According to r²SCAN+rVV10, Fm-3m CaO(100) on P4/mmm K2PtCl4(001) has a work of separation W_sep of 0.255 J/m^2, a shortest interatomic distance across the interface of 2.50 Å and an interface dipole Δ of 1.66 eV.
At the r²SCAN with HSE06 band edges level, a Sn substitutional on Bi in Bi10O12(SeO4)3 (space group C2) (4c site (0.24, 0.5, 0.82), in equilibrium with the host's decomposition products) shows a defect formation energy of the -1 charge state for E_F at the valence band edge of 3.49 eV.
At the r²SCAN+rVV10 level, Bi and Te on each other's sites in skippenite (Bi2TeSe2) (space group R-3m) (charge: 0) shows an energy cost of swapping two nearby atoms of 2.27 eV.
According to DFT (r2SCAN), SrMg2Rh2B (space group P4/mmm) has a free-carrier plasma energy without interband screening of 3.86 eV, a lowest principal unscreened plasma frequency of 3.61 eV, a lowest plasmon frequency of 1.87 eV, an above-plasmon transparency window width of 0.00 eV, a −Re(ε)/Im(ε) at a wavelength of 633 nm of 0.04 and a solar absorptance α_s (opaque) of 50 %.
At the HSE06+SOC level, electrons in Na5Zr2F13 (space group C2/m) (remark: The electrons are so heavy that they may hop rather than move in bands, which the calculation assumes) shows a (S²σ/τ)_max at T = 300 K of 9.3 ×10¹⁰ W/(m K² s), a (S²σ/τ)_max at T = 600 K of 11 ×10¹⁰ W/(m K² s) and a (S²σ/τ)_max at T = 900 K of 11 ×10¹⁰ W/(m K² s).
According to r²SCAN with HSE06 band edges, a Cl substitutional on F in MgF2 (magnesium difluoride) (space group Pbcn) has a transition level ε(+2/+1) measured from the VBM of 0.59 eV, a transition level ε(+2/+1) measured down from the CBM of 9.07 eV, a transition level ε(+1/0) measured from the VBM of 2.06 eV and a transition level ε(+1/0) measured down from the CBM of 7.60 eV.
At the r²SCAN+rVV10 level, SrCaIrAl (space group R3m) shows an absorptive part of the interband relative permittivity at 0.5 eV of 78, an absorptive part of the interband relative permittivity at 0.75 eV of 48, an absorptive part of the interband relative permittivity at 1 eV of 16, an absorptive part of the interband relative permittivity at 1.25 eV of 8.6, an absorptive part of the interband relative permittivity at 1.5 eV of 5.4 and an absorptive part of the interband relative permittivity at 2 eV of 11.
At the DFT (r2SCAN) level, hexagonal Laves phase HoOs2 (0001) shows a WF of 2.72 eV.
At the r²SCAN+rVV10 level, SrCuThSe4 (space group P2_1/m) shows a cell volume per atom of 24.7 Å3/atom.
At the DFT (r2SCAN) level, Ca4AuN2 (space group Cmcm) shows a L* of 63, a CIE 1976 a* coordinate of 0.00, a b* of -7 and a CIE 1976 a,b chroma of 7.
According to DFT (r2SCAN), Cd2OS (space group Cmc21) (at 300 K) has a cubic anharmonicity of the forces at classical thermal amplitudes as a percentage of the harmonic term of 24, a four-phonon scattering as a percentage of all scattering of heat-carrying phonons of 14 and a percentage contribution of tunneling to thermal conductivity of 5.
According to DFT (r2SCAN), Cu3CrS4 (space group P-43m) (at T = 300 K) has a cubic anharmonicity of the forces at classical thermal amplitudes as a percentage of the harmonic term of 21, a four-phonon scattering as a percentage of all scattering of heat-carrying phonons of 17 and a percentage contribution of tunneling to thermal conductivity of 1.
At the hybrid DFT (HSE06) level, NiHfTeO6 (space group P-31c) shows a largest sphere-integrated Ni moment magnitude of 1.77 μB.
According to DFT (r2SCAN), BaPdTeO6 (space group P312) has a Te 5p PDOS per atom integrated over occupied states of 1.2, an occupied Te 5p band center relative to the valence band maximum of -5.33 eV, an O 2p PDOS per atom integrated over occupied states of 5.0 and an occupied O 2p band center relative to the valence band maximum of -2.67 eV.
At the MS2 level, Ti4Mn4VFe3Al4 (space group P-43m) shows a DOS near E_F (about ±0.4 eV) of 0.693 states/eV per atom, an electron spin polarization in an energy window around E_F of -67.26 % and a maximum local spin moment of 2.942 μB.
At the DFT (r2SCAN) level, Sr2AlO4 (space group I4/mmm) shows an absorptive part of the interband relative permittivity at 3 eV of 0.29 and an absorptive part of the interband relative permittivity at 5 eV of 0.01.
At the r²SCAN with HSE06's shift level, a-Ge40As25S35 (remark: a learned potential made the glass; this method failed a lab check: Tauc gap, between like materials) shows a theoretical Tauc gap of 0.799 eV.
At the SevenNet-0 (machine-learned potential) level, a (001) slab of GaSb (gallium(III) antimonide) (space group P4_2/mnm) (film thickness 8.7 Å) shows a surface formation energy of 0.33 J/m^2.
At the PBEsol with ACBN0's U's level, Cu2ZnSiS4 (space group Pmn21) (on the r2SCAN structure) shows a theoretical band gap of 2.20 eV. Experiment gives it a band gap of 3.1 eV (wurtz-stannite, indirect, E parallel to c, extrapolated to 0 K).
According to r²SCAN shifted to the HSE06 gap, Zn2AlCr3Se8 (space group R-3m) has a theoretical absorption onset relative to the band gap of 0.41 eV, a direct absorption onset at α = 10 μm⁻¹ of 2.40 eV, an optical absorption coefficient for vertical transitions at a wavelength of 589 nm of 0.19 per μm and an ideal solar cell efficiency η (thickness L = 0.5 μm, direct absorption) of 14.9 %.
According to DFT (r2SCAN), ZrAuGa (space group P-6m2) has a cell volume per atom of 18.5 Å3/atom.
According to DFT (r2SCAN), pseudolyonsite (copper(II) orthovanadate) has a thermal expansion coefficient along the a axis at 300 K of 2.8 10⁻⁶/K, a thermal expansion coefficient along the b axis at 300 K of 0.2 10⁻⁶/K and a coefficient of thermal expansion (CTE) in the c direction at 300 K of 21.0 10⁻⁶/K.
At the r²SCAN+SOC level, C7H6N4O4 (space group P-1) shows an electronic band gap at the r2SCAN+SOC level of 1.48 eV.
At the PBEsol+SOC level, HfI3 (hafnium(III) iodide) (space group P6_3/mcm) shows a λ_e-ph of 0.44, a partial λ of the lowest three phonon branches relative to λ_tot of 17 %, a SC transition temperature (Tc) of 0.23 K, an anisotropic T_c of 0.37 K, a Tc (McMillan) of 0.26 K and a T_c^AD of 0.27 K.
At the hybrid DFT (HSE06) level, Cs5Br4Cl (space group Immm) shows a theoretical minimum direct band gap of 5.60 eV, a theoretical band-gap energy (incl. SOC) of 5.44 eV and a theoretical spin-orbit-corrected direct band-gap energy of 5.44 eV.
At the HSE06+SOC level, MoTe2 (space group P-6m2) shows a σ/τ at zero doping and T = 600 K of 0.00014 ×10¹⁸ per Ω m s and a σ/τ at zero doping and T = 900 K of 0.011 ×10¹⁸ per Ω m s.
According to HSE06+SOC, holes in YScO3 (space group P63/mmc) has a thermoelectric power at 300 K and a carrier density of 1e+18 cm⁻³ of 616 μV/K, a thermoelectric power at 300 K and a carrier density of 1e+19 cm⁻³ of 418 μV/K, a thermoelectric power at 300 K and a carrier density of 1e+20 cm⁻³ of 231 μV/K and a thermoelectric power at 300 K and a carrier density of 1e+21 cm⁻³ of 109 μV/K.
According to r²SCAN+rVV10 shifted to the HSE06 gap, C12H17NO4S (space group P2_1) has a n (E ∥ b, λ = 589 nm) of 1.64, a n at 589 nm along the indicatrix axis 25° from the crystallographic c axis of 1.72 and a n (λ = 589 nm, E at 23° to a) of 1.78.
At the hybrid DFT (HSE06) level, FrMn2F6 (space group Fd-3m) shows a largest sphere-integrated Mn moment magnitude of 3.88 μB.
According to DFT (r2SCAN), GdOsRhSi2 (space group I-4m2) has a Rh 4d PDOS per atom integrated over occupied states of 8.4, an occupied Rh 4d band center relative to the Fermi level of -3.32 eV, a Si 3p PDOS per atom integrated over occupied states of 2.8 and an occupied Si 3p band center relative to the Fermi level of -3.98 eV.
According to r²SCAN+SOC, Tl4GeS4 (space group Cc) has an intrinsic σ/τ along the most conductive axis at 900 K of 0.00021 ×10¹⁸ per Ω m s, an electrical conductivity divided by relaxation time (undoped, second-best conducting axis, 900 K) of 0.00018 ×10¹⁸ per Ω m s and an undoped electrical conductivity over relaxation time along the third principal axis at 900 K of 0.00014 ×10¹⁸ per Ω m s.
According to DFT (LDA), Ba3MgO4 (space group Pm-3m) has a cell volume per atom of 18.5 Å3/atom.